Computed values

With r²SCAN, we obtain for orthorhombic Sr2CaMg [Imm2] an average volume per atom of 44 Å^3/atom. Calculations on the (100) surface of cristobalite-type BPO4 [I-4] (ending in half a plane of O over O) with r²SCAN yield a surface formation energy of 0.8 J m-2.